Calculated properties

Q: What does SevenNet-0 (machine-learned potential) give for orthorhombic Mg$_5$Pt$_6$Al (Immm)?
A: The unit cell volume is 376.4 Å³ and the number of atoms in the cell is 24.

Q: What does GGA-PBEsol give for tetragonal Sr$_2$ScO$_3$F (P4/nmm)?
A: The unit cell volume (14 atoms) is 207.3 Å³.

Q: What does vdW-DF-cx give for TeS2 (P-3m1)?
A: The unit cell volume is 71.49 Å³, the number of atoms in the cell is 3 and the volume per atom is 23.83 Å³.

Q: What does r2SCAN meta-GGA give for Ba2ScCrN4 (Pca21)?
A: The unit cell volume is 1087 Å³ and the number of atoms in the cell is 64.

Task: estimate the r2SCAN meta-GGA result for K4Te2(CO3) (P-3m1).
Answer: unit cell volume 539.0 Å³ and number of formula units Z 2

Q: What does r²SCAN+SOC give for rhombohedral AuGa$_4$Sb (R$\bar{3}$m)?
A: The unit cell volume (hexagonal axes) is 392.2 Å³ and the number of formula units Z is 3.

Q: What does PBE+D3(BJ) give for CuPt-ordered InGaP$_2$ (R3m)?
A: The unit cell volume (hexagonal axes) is 279.6 Å³ and the number of formula units Z is 3.

Q: What does GGA-PBEsol give for tetragonal SnS$_3$ (P4/mmm)?
A: The unit cell volume (Z = 1) is 79.66 Å³.

Q: What does PET-MAD-S 1.6 (machine-learned potential) give for rhombohedral LiLuTe$_2$ (R$\bar{3}$m)?
A: The unit cell volume (hexagonal axes, 12 atoms) is 328.2 Å³.

Q: What does HSE06 hybrid DFT give for triclinic Ag$_{16}$Ge$_7$O$_{20}$(PO$_4$) (P1)?
A: The unit cell volume is 707.0 Å³ and the number of atoms in the cell is 48.

Q: What does GGA-PBEsol give for cubic calcium indate (Fd$\bar{3}$m)?
A: The unit cell volume is 792.0 Å³ and the number of atoms in the cell is 56.

Q: What does HSE06 hybrid DFT give for cubic neptunium monophosphide (Pm$\bar{3}$m)?
A: The unit cell volume (Z = 1) is 42.34 Å³ and the volume per atom is 21.17 Å³.

Q: What does r2SCAN meta-GGA give for tetragonal PtAu$_2$Zn (P4/mmm)?
A: The unit cell volume (4 atoms) is 63.56 Å³.

Q: What does AM05 give for 3C-SiC (F-43m)?
A: The unit cell volume (8 atoms) is 82.60 Å³.

Q: What does rVV10 give for monoclinic CAsF5N2OSe2 (P21/c)?
A: The unit cell volume is 716.7 Å³ and the number of formula units Z is 4.

Q: What does HSE06+D3(BJ) give for vulcanite copper monotelluride?
A: The unit cell volume (4 atoms) is 81.57 Å³.